Calculations on the B-vacancy pair (BN–VN) in hexagonal boron nitride with PBE0 (remark: B_N–v_N(-2) has rearranged away from the named sites; B_N–v_N(-3) has rearranged away from the named sites; B_N–v_N(-3) may not be converged; at or just beyond a band edge in HSE06) yield a triple acceptor level (2−/3−) above E$_{v}$ of 6.03 eV and a triple acceptor level (2−/3−) below E$_{c}$ of 0.27 eV.

Calculations on BaSnTeO6 (space group P312) with r2SCAN (remark: signs depend on the cell's orientation) yield a linear electro-optic coefficient r$_{41}$ of 0.20 pm/V and a linear electro-optic coefficient r$_{22}$ of 0.12 pm/V.

Calculations on a crystalline Pt$_{3}$Ti/a-Al$_{2}$O$_{3}$ stack, with 7 O/nm² at the interface with r2SCAN (remark: a learned potential made the glass) yield a Φ$_{m}$ of the separated electrode of 5.715 eV and an unrelaxed W$_{ad}$ of 2.967 J m⁻².

With r2SCAN+rVV10, we obtain for BaOs$_{2}$F$_{12}$ (space group No. 2) an energy above hull (E$_{hull}$) of 0.0 meV/atom, a crystal binding energy relative to isolated atoms of 4.53 eV per atom, a ρ of 6.03 g cm⁻³ and a spin-orbit-corrected formation energy per atom of -2.524 eV per atom.

With PBEsol, we obtain for CuC4N6 (space group P42/mnm) a harmonic average of the effective mass of holes over crystal directions of 2.159 m₀, a C$_{11}$ of 8.83 GPa, a C$_{12}$ of 10.18 GPa, a C$_{13}$ of 23.05 GPa, a C$_{33}$ of 161.7 GPa and a C$_{44}$ of 4.35 GPa.

With r2SCAN, we obtain for Na$_{2}$MgSn (space group No. 194) (remark: without spin-orbit coupling) a calculated E$_{gap}$ of 0.2 eV.

Calculations on Ce$_{2}$Ir$_{2}$Pb (space group No. 127) with r2SCAN yield a g(E$_{F}$) of 0.91 per eV per atom.

Calculations on Ca2CuF6 (space group P42/mnm) with r2SCAN yield a bandgap pressure coefficient α$_{P}$ of -1.9 meV/GPa, a calculated dE_g/d ln V of 0.16 eV, a calculated hydrostatic deformation potential of the lowest direct gap (dE/d ln V) of 0.16 eV, a fractional change in magnetic moment per fractional change in volume of 0.00 and a bulk modulus of 84.1 GPa.

Calculations on IrO(Se2O5)(SeO3) (space group Cc) with r2SCAN+rVV10 yield an in-plane electron mass of 7.3 m₀, a m*$_{DOS}$ (electrons) of 5.3 m₀, an effective density of states in the conduction band at 300 K of 3.1e+20 cm⁻³, a spacing of the two lowest conduction bands in the spin channel of the CBM of 0.00 eV, an absolute energy difference between the majority- and minority-spin conduction band edges of 0.51 eV and an effective mass of a hole (m*$_{h}$) of 5.0 m₀.

Calculations on Ag$_{3}$Ga (space group No. 221) with optPBE-vdW yield a mean atomic volume of 18 Å3/atom.

Calculations on Mg$_{6}$Ga$_{5}$Sn (space group No. 71) with r2SCAN yield a reflection dip wavelength λ$_{dip}$ of 720 nm and a dip reflectivity R$_{dip}$ of 66 %.

With SevenNet-l3i5 (machine-learned potential), we obtain for CuPtCo$_{2}$O$_{4}$ (space group No. 10) (1:1 superlattice) a shear modulus (VRH average) of 35.99 GPa, a Young's modulus E in the Hill approximation of 95.80 GPa, a ν$_{VRH}$ of 0.331, a longitudinal wave velocity of the polycrystalline aggregate of 4.106 km/s, a shear sound speed (polycrystalline) of 2.065 km/s and a Debye characteristic temperature from elastic data of 311.6 K.

With HSE06, we obtain for CuHfSnS$_{4}$ (space group No. 74) a calculated energy gap including spin-orbit interaction of 0.00 eV.

With HSE06, we obtain for Tl$_{4}$InI$_{5}$ (space group No. 87) a calculated E$_{gap}$ of 2.2 eV.

Calculations on Mn substituting for Ti in Hf2Nb2TiC5 (space group R3m) (1 in 4) with r2SCAN (remark: doubtful) yield a substitution energy of 3.0 eV.

Calculations on the cubic NaCl (100)/tetragonal BaWO$_{4}$ (001) interface with r2SCAN+rVV10 yield an ideal work of separation of 0.615 J m⁻², a minimum interfacial distance of 2.29 Å and an interface dipole of -0.313 eV.